At the r2SCAN meta-GGA level, Cr3Ni3SiP2 [P-62m] shows a formation energy of -0.55 eV/atom. At the r2SCAN meta-GGA level, NaAuO2 [#15] shows a volume of 15.2 Å³/atom.